First-principles data

We ran GGA-PBEsol on Au2In3Sb (P-4m2, #115) and found that its unit cell volume is 144.0 Å³ and its number of formula units Z is 1.
When MgI2 (R-3m, #166) is calculated with rVV10, the unit cell volume (hexagonal axes, 9 atoms) is 314.4 Å³ and the volume per atom is 34.93 Å³.
We ran r2SCAN+rVV10 on CaGa2AlAs3 (R3m, #160) and found that its unit cell volume (hexagonal axes, Z = 3) is 475.6 Å³.
We ran GGA-PBEsol on K2AgF5 (P4/mmm, #123) and found that its unit cell volume is 144.9 Å³, its number of atoms in the cell is 8 and its volume per atom is 18.12 Å³.
When YLuV2O8 (I-4, #82) is calculated with r²SCAN, the unit cell volume (24 atoms) is 277.3 Å³.
We ran vdW-DF-cx on MoReS4 (Pm, #6) and found that its unit cell volume is 103.8 Å³, its number of atoms in the cell is 6 and its volume per atom is 17.30 Å³.
When Sr2PdTeO6 (C2/m, #12) is calculated with r²SCAN, the unit cell volume is 276.6 Å³ and the number of atoms in the cell is 20.
We ran PET-OMat-S+D3(BJ) (machine-learned potential) on InGaN2 (P-4m2, #115) and found that its unit cell volume (4 atoms) is 54.07 Å³.
When Cu2SiSe3 (Cmc2_1, #36) is calculated with B3LYP, the unit cell volume (Z = 4) is 533.9 Å³.
We ran r²SCAN on AgAlS2 (R-3m, #166) and found that its unit cell volume (hexagonal axes) is 235.8 Å³ and its number of formula units Z is 3.
When Na4AgAlSn2 (C2/m, #12) is calculated with GGA-PBEsol, the unit cell volume (Z = 2) is 416.2 Å³.
We ran r²SCAN on Ca2Au8Zn3Ga (C222, #21) and found that its unit cell volume is 513.2 Å³ and its number of formula units Z is 2.
When HgZn7S7Se (P3m1, #156) is calculated with optB88-vdW, the unit cell volume is 344.6 Å³ and the number of atoms in the cell is 16.
When Pb3ZrTi2O9 (P4/mmm, #123) is calculated with PBE+U, the unit cell volume is 199.8 Å³ and the number of formula units Z is 1.
When Sr4MgTe5 (R-3m, #166) is calculated with r2SCAN+rVV10, the unit cell volume (hexagonal axes) is 1041 Å³ and the number of atoms in the cell is 30.
When FeRhAl2 (I4/mmm, #139) is calculated with r²SCAN, the unit cell volume (Z = 2) is 103.5 Å³ and the volume per atom is 12.94 Å³.
When PdPtSb (F-43m, #216) is calculated with r²SCAN, the unit cell volume (12 atoms) is 237.8 Å³.
When Mg3Rh2Hg (P4/mmm, #123) is calculated with r²SCAN, the unit cell volume is 97.80 Å³ and the number of formula units Z is 1.
When RbGaF3 (P-1) is calculated with r²SCAN, the unit cell volume (10 atoms) is 188.6 Å³ and the volume per atom is 18.86 Å³.
We ran r²SCAN on ZrVIr (Imma, #74) and found that its unit cell volume is 196.9 Å³ and its number of formula units Z is 4.
When Zr2AuAl3 (R-3m) is calculated with vdW-DF-cx, the unit cell volume (hexagonal axes) is 317.5 Å³ and the number of atoms in the cell is 18.
When zinc-blende AlAs (F-43m) is calculated with rSCAN, the unit cell volume (8 atoms) is 183.1 Å³ and the volume per atom is 22.89 Å³.
We ran r²SCAN on Tl4AgGaTe4 (I222) and found that its unit cell volume is 695.8 Å³, its number of formula units Z is 2 and its volume per atom is 34.79 Å³.
When Ti12CuNi3 (I4/mmm, #139) is calculated with r2SCAN+rVV10, the unit cell volume (Z = 2) is 484.3 Å³ and the volume per atom is 15.13 Å³.